First-principles data

MgAl2SiC3 (space group Pmmn, orthorhombic) / r²SCAN / magnetic moment per formula unit 0.00 μB
MnFe3Al4 (space group I4/mmm, tetragonal) / r²SCAN / magnetic moment per formula unit 5.72 μB
IrP2 (space group Pa-3) / r²SCAN / magnetic moment per formula unit 0.00 μB
Na3NpTi2Te6 (space group C2/m, monoclinic) / r2SCAN+rVV10 / magnetic moment per formula unit 6.0 μB
Ni5Pd2Pt5 (space group C2/m) / r²SCAN / magnetic moment per formula unit 7.10 μB
KGaO2 (space group Pbca) / HSE / magnetic moment per formula unit 0.00 μB
FeAs2 (space group Pnnm, orthorhombic) / r²SCAN / magnetic moment per formula unit 0.00 μB
NiTcO3 (space group R3) / r2SCAN+U / magnetic moment per formula unit 0.00 μB
Y5RuIr4 (space group P4/mmm, tetragonal) / r²SCAN / magnetic moment per formula unit 0.00 μB
Ni2Pt3 (space group Cmmm) / r²SCAN / magnetic moment per formula unit 2.83 μB
NaSn3Se6 (space group C2/m) / r²SCAN / magnetic moment per formula unit 0.00 μB
Nb5Si3 (space group P63/mcm) / r²SCAN / magnetic moment per formula unit 0.00 μB
BaSrSbVO6 (space group Pm, monoclinic) / r²SCAN (remark: another spin order may be lower) / magnetic moment per formula unit 0.75 μB
BaMg2P2 (space group I4/mmm, tetragonal) / r2SCAN+rVV10 / magnetic moment per formula unit 0.00 μB
Ca10Sc2N7 (space group P-3m1) / GGA-PBEsol / magnetic moment per formula unit 0.00 μB
spiroffite-type Co2Te3O8 / r2SCAN+U / magnetic moment per formula unit 0.00 μB
AlGe3N5 (space group P63/mmc) / r²SCAN / magnetic moment per formula unit 0.00 μB
Zr4CN3 (space group R-3m, rhombohedral) / r²SCAN / magnetic moment per formula unit 0.00 μB
InZr2S4 (space group P2/m, monoclinic) / r²SCAN / magnetic moment per formula unit 0.00 μB
In8BiAs7 (space group F-43m) / r²SCAN / magnetic moment per formula unit 0.00 μB
BeC2O (space group P-6m2) / GGA-PBE / magnetic moment per formula unit 0.00 μB
Zr5GaBi2 (space group Cmcm, orthorhombic) / r2SCAN+rVV10 / magnetic moment per formula unit 0.00 μB
Fe4Al3Si (space group P4/mmm) / PBEsol+SOC (remark: other calculations of this phase find no net moment) / magnetic moment per formula unit 1.80 μB
BaSrMn2O6 (space group P-6m2, hexagonal) / GGA-PBEsol (remark: other calculations of this phase find no net moment) / magnetic moment per formula unit 5.97 μB
Pb7Cu2O8Br2 (space group Cm) / r2SCAN+rVV10 / magnetic moment per formula unit 0.00 μB
RuCoSn2 (space group P6/mmm, hexagonal) / r²SCAN (remark: another spin order may be lower) / magnetic moment per formula unit 2.05 μB
NiAlTe2 (space group P-3m1) / r2SCAN+rVV10 / magnetic moment per formula unit 0.00 μB
CrMo2Co5 (space group Cmmm, orthorhombic) / optB88-vdW (remark: another spin order may be lower) / magnetic moment per formula unit 1.19 μB
BiMg6ScO9 (space group P2_1/m, monoclinic) / r2SCAN+U / magnetic moment per formula unit 0.00 μB
CsCu2AsO4 (space group I-42d) / r2SCAN+U / magnetic moment per formula unit 0.00 μB
Mg4NiMn3O8 (space group C2/m, monoclinic) / r2SCAN+U / magnetic moment per formula unit 7.00 μB
Hf3Hg2N2 (space group R-3m, rhombohedral) / r²SCAN / magnetic moment per formula unit 0.00 μB